Calculated properties

r2SCAN with HSE06 band edges gives a N monovacancy in beta-tricalcium dinitride (in the growth that favours it most) (remark: further charges may be stable) a formation energy E_f of the defect with charge +3 for a Fermi level at the top of the valence band of -0.36 eV, a formation energy E_f of the defect with charge +2 for a Fermi level at the top of the valence band of -1.32 eV, a formation energy E_f of the defect with charge +1 for a Fermi level at the top of the valence band of -0.37 eV and a formation energy E_f of the defect with charge 0 for a Fermi level at the top of the valence band of 1.33 eV.
r2SCAN+rVV10 with HSE06 band edges predicts that Mg-site Ni in MgBe2Te3 (Cc) has a number of unpaired electrons (q = 0) of 2 and a number of unpaired electrons (q = -1) of 1.
r2SCAN predicts that LaCo4Zn (P-6m2) has a distance between nearest cobalt atoms of 2.45 Å, a minimum Co–Zn interatomic distance of 2.49 Å and a minimum La–Co interatomic distance of 2.95 Å.
r2SCAN+rVV10 predicts that C12H18 (P-1) has a second-order elastic constant C45 of -5.7 GPa, a second-order elastic constant C46 of -0.5 GPa and a second-order elastic constant C56 of -0.9 GPa.
PBEsol predicts that AgTaCl6 (R-3) (+1.5% biaxial strain in the (0001) plane) has a frequency of the lowest Γ-point optical mode (negative values denote imaginary frequencies) of 43.59 1/cm.
HISS predicts that MgV2O6 (magnesium metavanadate) (Amm2) has a calculated electronic band gap of 4.65 eV.
r2SCAN gives Ni5CuB2 (Immm) a density of states at the Fermi energy of 0.40 per eV per atom.
r2SCAN gives Cu2MnSnSe3S (Cm) a K/G of 2.79, a longitudinal elastic wave velocity (v_l) of 4.24 km s⁻¹, a transverse wave speed c_T of 2.09 km s⁻¹, an average sound velocity of 2.35 km s⁻¹, a Θ_D of 246 K and a κ_L,min of 0.58 W/m·K.
r2SCAN predicts that AgAlSnS4 (I-4) has a cell volume per atom of 24.2 Å^3/atom.
r2SCAN+rVV10 gives amorphous Al44Nb29Hf27 oxide (remark: a learned potential made the glass) a harmonic specific heat at 500 K of 0.535 J/(g K) and a harmonic specific heat at 600 K of 0.558 J/(g K).
r2SCAN gives orthorhombic Gd2TiO5 (remark: without LO-TO splitting) a highest optical phonon frequency at Γ of 852 1/cm.
PET-OMAD-S (machine-learned potential) predicts that Pb2Ge3 (R3m) (remark: metallic, and in good metals electrons carry most of the heat; the lattice part leaves out scattering by electrons, so may be too high) has a frequency of the lowest Γ-point optical mode (negative values denote imaginary frequencies) of 14.23 1/cm, an average lattice thermal conductivity at room temperature of 4.350 W/m·K, a 300 K lattice thermal conductivity (LTC) transverse to the c axis of 5.087 W/m·K and a κ_l,avg (300 K, no isotope scattering) of 4.407 W/m·K.
r2SCAN predicts that Pd5Cu2Si (Pbam) has an interband ε_2 at 0.5 eV of 75, an interband ε_2 at 0.75 eV of 62, an interband ε_2 at 1 eV of 46, an interband ε_2 at 1.25 eV of 36, an interband ε_2 at 1.5 eV of 26 and an interband ε_2 at 2 eV of 17.
r2SCAN with HSE06 band edges predicts that interstitial Mg in corundum-type Mg4Ta2O9 (P-3c1) (remark: further charges may be stable) has a (+2/+1) double donor level above the valence band of 5.00 eV, a (+2/+1) double donor level below the conduction band of 0.95 eV, a (+1/0) donor level above the valence band of 5.23 eV and a (+1/0) donor level below the conduction band of 0.73 eV.
r2SCAN predicts that ScPd4Cu (C2/m) has a lightness in the CIE L*a*b* color space of 80, an a* (CIELAB colour) of 0.00, a CIELAB b* (+ yellow, − blue) of 2 and a C* value in CIELAB color space of 2.
r2SCAN-L predicts that MgZr2Pt4Zn (R-3m) (R-3m order with 100% unlike pairs) has an average DOS within approximately ±0.4 eV of the Fermi level of 0.534 states/eV per atom.
r2SCAN+rVV10 predicts that AgIn2AsTe2 (I-4m2) (remark: without LO-TO splitting) has a highest optical phonon frequency at Γ of 208 1/cm.
r2SCAN with HSE06 band edges gives Ge on Sb's site in DyPtSb (F-43m) (remark: 4f levels left out) a (0/-1) acceptor level above the valence band of 0.01 eV and a (0/-1) acceptor level below the conduction band of 0.76 eV.
r2SCAN gives BaMnPF (P4/nmm) (at 300 K) a 50% thermal conductivity accumulation frequency of 52 1/cm and a 90% thermal conductivity accumulation frequency of 148 1/cm.
r2SCAN predicts that Al32O47 (C2) has an E of 395 GPa.
r2SCAN predicts that Ti6Mn5Ru (Immm) has a maximum ρλ over the transport axes of 12.5 ×10⁻¹⁶ Ω m² and a spin polarization of the current of -24 %.
HSE06+BSE predicts that AgBC4P4 (P-43m) has an E_b (lowest direct exciton) of 1.415 eV and a spectral position of the lowest-energy bright exciton of 2.897 eV.
DD-RSH-CAM with spin-orbit coupling gives ZnNiF6 (R-3) a calculated electronic band gap of 6.24 eV.
r2SCAN predicts that non-crystalline ZrZnOx (Zr:Zn = 72:28) (remark: a learned potential made the glass) has a static dielectric constant ε_0 of 21.792.
r2SCAN predicts that LiAg3TiSe2S2 (Cmm2) has a cell volume per atom of 24.3 Å^3/atom.
r2SCAN+rVV10 gives a self-trapped hole (STH) in Sc2GeSe4 (Fd-3m) (remark: no self-trapped carrier was found) a polaron binding energy of 0.00 eV.
HSE06 gives LiCu2VSe3S (Cm) a calculated electronic band gap of 1.71 eV.
r2SCAN+U gives AlV2O5 (C2/c) a calculated smallest direct gap of 0.60 eV.
r2SCAN gives TaVRuGa (F-43m) a 5d orbital population per Ta atom (occupied states) of 3.9, an E_F-referenced center of mass of the occupied Ta 5d partial DOS of -3.04 eV, a 3d orbital population per V atom (occupied states) of 3.9, an E_F-referenced center of mass of the occupied V 3d partial DOS of -2.08 eV, a 4d orbital population per Ru atom (occupied states) of 7.3 and an E_F-referenced center of mass of the occupied Ru 4d partial DOS of -3.07 eV.
r2SCAN shifted to the HSE06 gap + SOC gives Rb3K3SrI8 (R-3m) an energy at which direct absorption first reaches 1 per micrometre of 4.77 eV, a calculated absorption onset relative to the band gap of 0.03 eV, an energy at which direct absorption first reaches 10 per micrometre of 5.53 eV, a direct-transition absorption coefficient α(589 nm) of 0.00 per μm and a theoretical maximum power conversion efficiency of a 0.5 μm thick solar cell from direct absorption of 0.0 %.
r2SCAN predicts that La8Pt5Au (I-4) has a maximum ρλ over the transport axes of 37.6 ×10⁻¹⁶ Ω m².
r2SCAN predicts that LaAu2ZnSi (I-4m2) has an unscreened free-electron (Drude) plasma energy of 4.78 eV, a smallest eigenvalue of the unscreened plasma frequency tensor of 3.96 eV, a position of the lowest plasmon resonance of 12.81 eV, a plasmonic figure of merit −ε′/ε″ at 633 nm of 0.12, a percentage of solar radiation absorbed by an opaque slab of 41 % and a visible transmittance T_vis at a film thickness of 10 nm of 22 %.